- trigonal V₂SrO₆ [P3̄1m], hole carriers: r2SCAN+SOC thermopower at 600 K for a doping level of 1e+18 cm⁻³ 803 μV/K, thermopower at 600 K for a doping level of 1e+19 cm⁻³ 605 μV/K, thermopower at 600 K for a doping level of 1e+20 cm⁻³ 409 μV/K, thermopower at 600 K for a doping level of 1e+21 cm⁻³ 225 μV/K
- tetragonal MgAs₂O₄ [P4₂/mbc], at 600 K: DFT (r2SCAN) lattice thermal conductivity along the a axis 2.5 W/m·K, lattice thermal conductivity along [010] 2.5 W/m·K, lattice thermal conductivity along [001] 5.3 W/m·K
- BaSrPdAl [R3m], neutral Pd vacancy, 28-atom cell: DFT (r2SCAN) avg. 1NN radial relaxation around the defect (+ outward, − inward) 0.198 Å, maximum change in position of a host atom 0.198 Å
- amorphous As38Ge22Te40: r2SCAN+rVV10 (remark: a learned potential made the glass) high-frequency dielectric constant ε∞ 15.1, static permittivity εs 22.5
- orthorhombic Ga₂Y₄O₉ [Pbcn]: DFT (r2SCAN) VB1–VB2 splitting 0.00 eV
- orthorhombic Pd₃CuIr₄ [Fmm2], on the lattice of Ir4CuNi3: DFT (r2SCAN) average nearest-neighbor distance 2.582 Å, average of the 12 shortest interatomic distances from the Pd site 2.623 Å
- cubic ordered In₀.₁₂₅Ga₀.₈₇₅As [F4̄3m], Ga_In center, in the growth that favours it most: r2SCAN with HSE06 band edges (remark: Its formation energy is below zero at every Fermi level, so either the crystal takes up this defect in bulk, or a competing phase that would limit it isn't listed) formation energy for EF in the middle of the band gap -0.29 eV
- orthorhombic AlYO₃ [Pnma], Yᵢ center: r2SCAN with HSE06 band edges transition level ε(2+/+) measured from the VBM 5.21 eV, transition level ε(2+/+) measured down from the CBM 2.15 eV, transition level ε(+/0) measured from the VBM 6.41 eV, transition level ε(+/0) measured down from the CBM 0.95 eV
- Sc₂CF₂, two-dimensional structure: DFT-PBEsol electron affinity (EA) 4.03 eV
- monoclinic Zn₇AlSc₂Ca₂ [Pm], far pair: MS-PBEl (remark: doubtful: it includes the strain energy of another functional's geometry) pair interaction energy (negative = attractive) 0.001 eV
- CoV5O12 [P1]: r2SCAN+U vibrational Helmholtz energy A_vib at 50 K 72 meV atom⁻¹, vibrational Helmholtz energy A_vib at 100 K 70 meV atom⁻¹, vibrational Helmholtz energy A_vib at 200 K 61 meV atom⁻¹, vibrational Helmholtz energy A_vib at 298 K 44 meV atom⁻¹, vibrational Helmholtz energy A_vib at 600 K -42 meV atom⁻¹, vibrational Helmholtz energy A_vib at 1000 K -211 meV atom⁻¹
- monoclinic HfIn₂Se₃ [P2₁/m]: r2SCAN+rVV10 energy above hull (E_hull) 47 meV atom⁻¹, cohesive energy (E_coh) 4.29 eV per atom, volumetric mass density 6.64 g/cm3, formation enthalpy with spin-orbit coupling -0.939 eV per atom
- a-Ge₃₀P₁₀Se₄₂Te₁₈: r2SCAN+rVV10 (remark: a learned potential made the glass) mean Born charge of Ge 2.28 e, mean Born charge of P 0.40 e, mean Born charge of Se -1.47 e, mean Born charge of Te -0.55 e
- Na3NpO4 [Fmmm]: r2SCAN+U energy above hull (E_hull) 0.0 meV atom⁻¹, volumetric mass density 5.80 g/cm3
- monoclinic Sc₂LaF₃At₆ [Cm]: r2SCAN+D3(BJ) formation enthalpy -2.37 eV per atom
- NiPd2Cd [P4/mmm], double counting: fixed, bands: r2scan, kelvin: 600: r2SCAN+DMFT at 600 K with a fixed double counting magnetic-ion contribution to the states at the poorer edge of the DMFT gap (0 if there is no gap or a wide band sets it) 0.00 %
- pyrochlore Ru₂Gd₂O₇: DFT (r2SCAN) average phonon frequency of the Gd atoms 125 cm^-1, average phonon frequency of the Ru atoms 242 cm^-1, average phonon frequency of the O atoms 430 cm^-1
- Mn2Co2SiGe [P-3m1], 2 + 2 superlattice: PBEsol+DMFT largest long-lived d-shell local moment in the paramagnetic state 2.607 μ_B, max. d-shell μ_inst 2.993 μ_B
- CdBeSe2 [Cm]: DFT (r2SCAN) phonon cut-off frequency ν_max 516 cm^-1, frequency of the uppermost LO branch as q → 0 516 cm^-1, DOS-weighted average phonon frequency ωav 210 cm^-1, Debye temperature from the first moment of the phonon density of states 402 K, maximum phonon gap 129 cm^-1, E_ZPE 39.0 meV atom⁻¹
- amorphous 71.1HfO₂–20.5Al₂O₃–8.4TiO₂ (mol%): r2SCAN+rVV10 (remark: a learned potential made the glass; this method failed its lab check; its conductivities tend to be low) κAF at 600 K 1.07 W/m·K
- PbTiO3 [R-3]: DFT (r2SCAN) average Bader volume of Pb 29.3 Å³, average Bader volume of Ti 6.8 Å³, average Bader volume of O 14.6 Å³
- tetragonal Ga₄CuIr₅ [P4/mmm]: DFT (r2SCAN) electron occupation of the 5d subshell per iridium atom 8.1, normalized first moment of the occupied Ir 5d projected density of states about EF -3.25 eV, electron occupation of the 3d subshell per copper atom 9.7, normalized first moment of the occupied Cu 3d projected density of states about EF -2.52 eV, electron occupation of the 4s subshell per gallium atom 1.0, normalized first moment of the occupied Ga 4s projected density of states about EF -8.48 eV
- monoclinic ordered In₀.₁₂₅Ga₀.₈₇₅N [Cm], electrons as charge carriers: r2SCAN+SOC thermopower at 900 K for a doping level of 1e+18 cm⁻³ -411 μV/K, thermopower at 900 K for a doping level of 1e+19 cm⁻³ -221 μV/K, thermopower at 900 K for a doping level of 1e+20 cm⁻³ -79 μV/K
- Sc3RhPd2Ga3 [P-62m]: DFT (r2SCAN) interband contribution to ε2 at 0.5 eV 50, interband contribution to ε2 at 0.75 eV 42, interband contribution to ε2 at 1 eV 34, interband contribution to ε2 at 1.25 eV 28, interband contribution to ε2 at 1.5 eV 21, interband contribution to ε2 at 2 eV 19
- trigonal InB₃P₂Sb₂ [P3m1]: WC (remark: doubtful: it includes the strain energy of another functional's geometry) formation enthalpy 0.26 eV per atom
- Ca5(PO4)3F [P63/m]: r2SCANh cell parameter a 9.351 Å, lattice parameter c 6.857 Å; vs observed: a = 9.367, c = 6.884 Å (fluorapatite, synthetic)
- rhombohedral SnNa₂TeO₆ [R3̄]: TASK harmonic average of the effective mass of holes over crystal directions 2.562 m_0
- BaAl4O7 [Pmn21], K on Ba's site, in the growth that favours it most: r2SCAN with HSE06 band edges (remark: further charges may be stable) formation energy for EF in the middle of the band gap 0.25 eV
- orthorhombic SnAgLaTe₃ [Cmcm]: r2SCAN+rVV10 Vzz at the Sn nucleus -4.40 ×10²¹ V/m², ηQ(Sn) 0.28
- HfTiAsSb [P63mc]: DFT-PBEsol atomic volume 20.3 Å³/atom
- rhombohedral Rh₃Y₂Ca₂ [R3̄m]: DFT (r2SCAN) interband contribution to ε2 at 3 eV 7.6, interband contribution to ε2 at 5 eV 7.7
- BaAu2SnS4 [I222]: hybrid DFT (HSE06) calculated electronic band gap 1.51 eV